Pt4AuP (space group C2/c) by DFT-r2SCAN => permittivity at 633 nm (ε1) -0.29, permittivity at 633 nm (ε2) 20
IrSn2 (space group Fm-3m) by r2SCAN+D4 => formation energy -0.31 eV per atom